When the Ba-Fe-Al compound BaFe2Al9 (P6/mmm) is calculated with PET-MAD-S 1.6 (machine-learned potential), the unit cell volume is 215.8 Å³, the number of formula units Z is 1 and the volume per atom is 17.98 Å³.
We ran DFT (PBEsol) on the barium copper silver germanide Ba2CuAgGe6 (Amm2) and found that its unit cell volume (20 atoms) is 427.2 Å³.
When the tantalum vanadium molybdenum oxide TaV2MoO6 (R3) is calculated with r2SCAN meta-GGA (remark: doubtful: the run may have ended in a false, metastable or unconverged electronic or spin state), the unit cell volume (hexagonal axes) is 317.2 Å³ and the number of formula units Z is 3.
When Bi2AsS2 (C2/m) is calculated with SevenNet-l3i5 (machine-learned potential), the unit cell volume (20 atoms) is 547.3 Å³ and the volume per atom is 27.36 Å³.